Calculated properties

Mo$_4$Al$_3$ (I4/mmm)
functional: r²SCAN
electronic DOS at the Fermi energy: 0.49 per eV per atom

HoPtGe$_2$ (Immm)
functional: r²SCAN
electronic DOS at the Fermi energy: 0.26 per eV per atom

NbV2WMo5 (Cmc21)
functional: r²SCAN
electronic DOS at the Fermi energy: 0.54 per eV per atom

Fe3GaC (R-3m)
functional: r²SCAN
electronic DOS at the Fermi energy: 0.45 per eV per atom

Ba3In2 (P43212)
functional: r²SCAN
electronic DOS at the Fermi energy: 0.85 per eV per atom

WCo$_5$Al$_4$ (P4/mmm)
functional: r²SCAN
electronic DOS at the Fermi energy: 0.24 per eV per atom

Ca3Pt3Ga8 (Immm)
functional: r²SCAN
electronic DOS at the Fermi energy: 0.31 per eV per atom

Sc6Rh7Ga16 (Fm-3m)
functional: r²SCAN
electronic DOS at the Fermi energy: 0.54 per eV per atom